First-principles data

## Nb6Mo5Co (Immm), (001) surface, thickness t = 6.7 Å
r2SCAN meta-GGA results
work function φ: 4.78 eV

## Nb2CuSi2 (Immm), (112) surface
r2SCAN meta-GGA results
work function φ: 4.53 eV

## YAu2Al2 (I4/mmm), (100) surface, 10.2 Å film
r2SCAN meta-GGA results
work function φ: 4.35 eV

## o-MoRuP, (100) surface, P termination above Ru
r2SCAN meta-GGA results
work function φ: 4.83 eV